First-principles data

compound; symmetry; theory; remark; result
monoclinic Ga2O3; -; r2SCAN; -; "unit cell volume 211.9 Å³; number of formula units Z 4"
La2PS; #166; r2SCAN; -; "unit-cell volume (hexagonal axes, Z = 3) 321.0 Å³; volume per atom 26.75 Å³"
Mg4Sc3TiRh4Pt4; #111; PET-OMAD-S (machine-learned potential); -; "unit-cell volume 248.3 Å³; number of atoms in the cell 16"
LiAu2BiCl6; R-3; r2SCAN; -; "cell volume V (hexagonal axes) 734.9 Å³; number of atoms in the cell 30; volume per atom 24.50 Å³"
CrB-type HfAl; -; r2SCAN; -; "cell volume V (8 atoms) 150.2 Å³; volume per atom 18.77 Å³"
Mn3C; Pnma; r2SCAN; -; volume of the conventional unit cell (16 atoms) 171.7 Å³
Li2CePb3; P-3m1; PBE; -; "unit-cell volume (6 atoms) 154.1 Å³; volume per atom 25.68 Å³"
KSi2P3; P-4m2; r2SCAN; -; "unit cell volume 127.6 Å³; number of formula units Z 1"
KCoO2; P4/nmm; HISS; not the ground state; "unit cell volume 114.1 Å³; number of atoms in the cell 8; volume per atom 14.26 Å³"
HfRu2Si2; I4/mmm; PET-OMat-S (machine-learned potential); -; "cell volume 155.4 Å³; number of atoms in the cell 10"
Fr2KMo3F12; #166; r2SCAN+U; -; "cell volume V (hexagonal axes) 1035 Å³; number of atoms in the cell 54; volume per atom 19.16 Å³"
Hg2SSe; #122; PBEsol; doubtful: two programs disagree under PBEsol; unit cell volume (16 atoms) 432.5 Å³
SrPbH2O2ClBr; #156; PBEsol; -; volume of the conventional unit cell (Z = 1) 151.2 Å³
SrAg3; P63/mmc; HSE06; -; unit cell volume (Z = 2) 203.2 Å³
CuAg5; Cmmm; PET-OMat-S (machine-learned potential); -; volume of the unit cell (12 atoms) 202.4 Å³
AsPN2F4; #8; PET-MAD-S 1.6+D3(BJ) (machine-learned potential); -; unit-cell volume (16 atoms) 223.0 Å³
SrBi5; #123; r2SCAN; -; "volume of the unit cell 200.6 Å³; number of atoms in the cell 6; volume per atom 33.43 Å³"
AlB3N4; #215; MACE-MPA-0 (machine-learned potential); -; "unit cell volume 56.41 Å³; number of formula units Z 1"
Fe3B2; #65; r2SCAN; -; "unit cell volume 90.00 Å³; number of atoms in the cell 10"
Al7P3As4; R3m; PBEsol; -; unit cell volume (hexagonal axes, Z = 3) 915.2 Å³
Rb6PbO5; I4mm; MACE-MPA-0 (machine-learned potential); -; cell volume V (Z = 2) 539.1 Å³
cubic K2TeBr6; #225; PET-OMAD-S (machine-learned potential); -; "volume of the unit cell 1200 Å³; number of atoms in the cell 36"
CrTiF8; P-1; r2SCAN+U+rVV10; -; volume of the unit cell (40 atoms) 513.2 Å³
Sr5Ca4C9S3; #4; BEEF-vdW; -; "conventional cell volume (Z = 2) 831.6 Å³; volume per atom 19.80 Å³"
La5Cu; #123; SevenNet-l3i5 (machine-learned potential); -; "cell volume V 197.8 Å³; number of formula units Z 1"
K2LiScF6; #164; r2SCAN0; -; "unit cell volume 147.0 Å³; number of formula units Z 1; volume per atom 14.70 Å³"
K2AgVS4; Fddd; PBE+D3; -; unit cell volume (Z = 8) 1595 Å³
Sr2Pt2Pd2P3; #119; PET-MAD-S 1.6 (machine-learned potential); -; volume of the conventional unit cell (18 atoms) 342.3 Å³
Cs4FeO3; #2; r2SCAN+rVV10; -; "conventional cell volume (Z = 2) 413.4 Å³; volume per atom 25.84 Å³"
CaTi2O4; #63; r2SCAN; -; "volume of the unit cell 299.0 Å³; number of atoms in the cell 28"
Zr2Sb; #139; r2SCAN; -; conventional cell volume (12 atoms) 272.3 Å³
CsBrCl; C2/m; PBEsol; -; "unit cell volume 479.7 Å³; number of atoms in the cell 12"